* Zr₂MoPd [P4/mmm]: hybrid DFT (HSE06) unit cell volume (4 atoms) 73.75 Å³, volume per atom 18.44 Å³
* SrAgAuGe [Cmcm]: DFT (r2SCAN) unit cell volume 375.4 Å³, number of atoms in the cell 16
* perovskite LaNiO₃ [R3̄c]: DFT (r2SCAN) unit cell volume (hexagonal axes, 30 atoms) 337.8 Å³
* Ti3HfC4 [Cmmm]: DFT-PBEsol unit cell volume (16 atoms) 169.0 Å³
* MnCo₃P₄O₁₆ [Pm]: PBE+U unit cell volume 281.3 Å³, number of formula units Z 1, volume per atom 11.72 Å³
* ZnAl₂Se₄ (zinc aluminum selenide) [I4̄2m]: r2SCAN+rVV10 unit cell volume (14 atoms) 330.4 Å³, volume per atom 23.60 Å³
* Li₂TaPO₆ [R3]: PET-OMat-S (machine-learned potential) unit cell volume (hexagonal axes) 272.8 Å³, number of formula units Z 3, volume per atom 9.093 Å³
* NiAl₃ (nickel trialuminide) [Fm3̄m]: DFT (r2SCAN) unit cell volume 220.8 Å³, number of atoms in the cell 16
* C12H16NiO2S8 [P-1]: rVV10 unit cell volume 470.1 Å³, number of atoms in the cell 39
* MgGaAl₃ [P2₁/m]: DFT (r2SCAN) unit cell volume 181.3 Å³, number of atoms in the cell 10
* half-Heusler HfNiSn [F-43m]: MACE-MPA-0 (machine-learned potential) unit cell volume 227.8 Å³, number of formula units Z 4, volume per atom 18.98 Å³
* Tl₂BiInO₄ [C2/c]: r2SCAN+rVV10 unit cell volume 596.5 Å³, number of atoms in the cell 32
* Cd₃Hg₂SeTe₄ [R3m]: DFT (r2SCAN) unit cell volume (hexagonal axes) 1021 Å³, number of formula units Z 3
* Os₂TaGa [Fm3̄m]: DFT-PBEsol unit cell volume (16 atoms) 235.8 Å³
* Cs₂Mg(SeO₃)₂ [R3̄m]: DFT (r2SCAN) unit cell volume (hexagonal axes, Z = 3) 580.8 Å³, volume per atom 17.60 Å³
* ScNbSn [P4/nmm]: DFT (r2SCAN) unit cell volume 129.9 Å³, number of formula units Z 2
* NiMnCl₄ [P2/m]: r2SCAN+U+rVV10 unit cell volume 128.1 Å³, number of formula units Z 1, volume per atom 21.35 Å³
* WSe3 [Pm-3m]: DFT-PBE unit cell volume (Z = 1) 120.5 Å³
* ordered SiTe₁.₂₅Se₀.₇₅ [I4̄]: DFT (r2SCAN) unit cell volume (48 atoms) 2957 Å³, volume per atom 61.61 Å³
* Ho₇S₈ [Fm3̄m]: DFT (r2SCAN) unit cell volume (60 atoms) 1306 Å³
* L12 zirconium trialuminide [Pm3̄m]: r2SCAN-L unit cell volume 67.59 Å³, number of atoms in the cell 4
* CaMg₂AsSb [P3m1]: DFT (r2SCAN) unit cell volume (5 atoms) 129.3 Å³, volume per atom 25.87 Å³
* MgAl2Te2Se2 [R-3m]: r2SCAN+rVV10 unit cell volume (hexagonal axes) 582.5 Å³, number of atoms in the cell 21
* WMoC [R3m]: DFT (r2SCAN) unit cell volume (hexagonal axes) 111.3 Å³, number of atoms in the cell 9, volume per atom 12.36 Å³